Crystal	Symmetry	experiment	Method	Formation energy [eV/atom]
α-pearl ash	-	K2CO3 (P21/c): formation enthalpy = -1150.2 kJ/mol (powder, 298.15 K, solution calorimetry)	r²SCAN	-1.9
TiW₂CN₂	P6̄m2, #187	-	SevenNet-0 (machine-learned potential)	-0.5
Ti₂AlN	P6₃/mmc, #194	-	PET-OMAD-S (machine-learned potential)	-1.3
La₃Ni₅Zn₄	Cm, #8	-	r²SCAN	-0.3
Na2TiBr6	R-3	-	r2SCAN+rVV10	-1.5
RbCrMo₂O₈	P3̄m1, #164	-	r²SCAN	-2.3
SrSiH₈	I4̄m2, #119	-	PBE	-0.1
InPb2Sn	P4/mmm	-	r²SCAN	0.1
Zn2SeIBr	P42mc	-	HSE06+D3	-0.8
TlAlF4	Cmcm	-	HSE06	-3.1
KLiBr2	Fd-3m	-	r2SCAN+rVV10	-1.8
ammonia gallane (Ga(NH₃)H₃)	R3m, #160	-	r2SCAN+rVV10	-0.2
chromium trifluoride (CrF₃)	I4₁32, #214	CrF3 (R-3c): formation enthalpy = -277 kcal/mol, or -3 eV/atom (298 K)	r2SCAN+rVV10	-3.0
LuZnGaO4	R3m	-	HSE06	-2.4
TiMoTe	P4/nmm, #129	-	r2SCAN+D4	-0.4
Magnéli phase tetravanadium heptoxide	-	formation enthalpy = -2663.6 kJ/mol (298 K)	HSE06	-2.7